First-principles data

[r²SCAN] HfAuGa [P-6m2, hexagonal]: perceptual lightness L* = 78, a* = 0.00, colour coordinate b* = 0.00, C*_ab = 0.00
[r2SCAN+rVV10] In₇Se₂S₇ [C2/m, monoclinic]: average volume per atom = 22.8 Å3/atom
[r²SCAN] Sr₂Ag₃Ga [Pmm2, orthorhombic]: compression modulus = 42 GPa
[PBEsol] CaHfS3 [Pnma], (100) surface, 3.5 Å film: specific surface energy = 1.06 J m⁻²
[r²SCAN] Sr₄MgSi₂N₆ [Fddd, orthorhombic], at 600 K: lattice component of thermal conductivity (κ_l) = 2.2 W/(m·K), κ_L (isotopically pure) = 2.3 W/(m·K), lattice thermal conductivity of a polycrystal with 100 nm grains = 2.0 W/(m·K), lattice contribution to the thermal diffusivity = 0.91 mm²/s, isochoric heat capacity Cv = 2.46 MJ/(m³ K), heat-capacity-weighted mean anharmonic linewidth relative to frequency (%) = 4.1
[r2SCAN+rVV10 with HSE06 band edges] AsS [Pbcn], Br on S's site, site 8d at 0.13 0.12 0.45: (+/0) level relative to the valence band maximum = 0.92 eV, (+/0) level's depth below the conduction band minimum = 0.29 eV, (0/-) level relative to the valence band maximum = 1.20 eV, (0/-) level's depth below the conduction band minimum = 0.01 eV
[HSE06] Zr₆NiIn₂ [P-62m, hexagonal]: average volume per atom = 21.6 Å3/atom
[HSE06] baddeleyite-type hafnium oxide, F replacing O adjacent to S replacing O (remark: a level of F_O–S_O may be missing): metastable (+/0) level relative to the valence band maximum = 5.39 eV, metastable (+/0) level's depth below the conduction band minimum = 0.30 eV, metastable (0/-) level relative to the valence band maximum = 5.28 eV, metastable (0/-) level's depth below the conduction band minimum = 0.41 eV
[r2SCAN+rVV10] Mg₂Pd₂GeTe [P-4m2, tetragonal]: ΔE_f = -0.56 eV per atom
[r²SCAN] Sc4RhBi [P21/m]: ΔE_f = -0.62 eV per atom
[phonons alone in r2SCAN, at 300 K] MAX-phase niobium gallium carbide: electron MFP at 300 K (r²SCAN, incl. SOC correction if any) = 6.0 nm, r2SCAN electron-phonon resistivity at 300 K, SOC-corrected where applicable = 23.64 μΩ-cm
[HSE06] Mn₄OF₈ [Cc, monoclinic]: max abs(m) in Mn atomic spheres = 4.21 Bohr magnetons
[r2SCAN + spin-orbit coupling] CoNi₂AgN [P4/mmm, tetragonal]: Ag orbital moment for magnetization along the a axis = -0.003 Bohr magnetons, N orbital moment for magnetization along the a axis = 0.004 Bohr magnetons
[r²SCAN] ScTiAl [P6₃/mmc, hexagonal]: volume-normalized absorption cross section of a small nanosphere in water (400–700 nm) = 18 μm²/μm³, volume-normalized absorption cross section of a small nanosphere in water (700–1350 nm) = 4.2 μm²/μm³
[HSE06] LuZnPO [R-3m]: calculated lowest direct bandgap = 1.82 eV, calculated band gap including spin-orbit coupling = 1.74 eV
[r²SCAN] Ti₅MnFe₄ [P4/mmm, tetragonal]: real part ε_1 of the complex permittivity for 633 nm light = 18, imaginary dielectric function ε_2(633 nm) = 36